## In2TeS (Ima2)
DFT-PBEsol results
volume of the conventional unit cell: 443.5 Å³
number of formula units Z: 4

## TiTaPd2Si2 (titanium tantalum palladium silicide) (Amm2)
r²SCAN+rVV10 results
volume of the conventional unit cell: 180.3 Å³
number of atoms in the cell: 12